Simulation summary

Calculations on C<sub>24</sub>H<sub>12</sub>B<sub>2</sub>N<sub>4</sub>S<sub>4</sub> in #2 with r²SCAN+rVV10 yield a volume of the unit cell of 546.5 Å³ and a number of formula units Z of 1. Calculations on LiPt in #187 with WC yield a volume of the unit cell of 27.15 Å³ and a number of formula units Z of 1. With r²SCAN+rVV10, we obtain for FrCe<sub>2</sub>CuSe<sub>4</sub> in #63 a volume of the unit cell of 950.1 Å³ and a number of atoms in the cell of 32. Calculations on Co4NbV3 in I4/mmm with PET-OMat-S (machine-learned potential) yield a volume of the unit cell (16 atoms) of 198.1 Å³. Calculations on Ag<sub>2</sub>HgSnS<sub>3</sub>Se in #6 with SevenNet-0 (machine-learned potential) yield a volume of the unit cell of 430.2 Å³ and a number of formula units Z of 2. With HSE06+D3, we obtain for C<sub>8</sub>H<sub>6</sub>N<sub>2</sub>S<sub>6</sub> in #14 a volume of the unit cell of 624.4 Å³ and a number of formula units Z of 2. With r²SCAN, we obtain for NaCaAsO4 in Pnma a volume of the unit cell of 396.8 Å³ and a number of atoms in the cell of 28. Calculations on CuGeAsTe in #14 with r²SCAN+rVV10 yield a volume of the unit cell of 385.9 Å³ and a number of formula units Z of 4. Calculations on CaPb<sub>3</sub>Ag<sub>4</sub>Bi<sub>4</sub> in #8 with GGA-PBEsol yield a volume of the unit cell of 639.1 Å³ and a number of formula units Z of 2. Calculations on orthorhombic copper zinc germanium sulfide with HSE yield a volume of the unit cell of 302.9 Å³ and a number of atoms in the cell of 16. With GGA-PBEsol, we obtain for MoAl2 in P4/mmm a volume of the unit cell (Z = 1) of 56.11 Å³. With r²SCAN, we obtain for V2ReCo in P42/mmc a volume of the unit cell of 103.4 Å³, a number of atoms in the cell of 8 and a volume per atom of 12.92 Å³.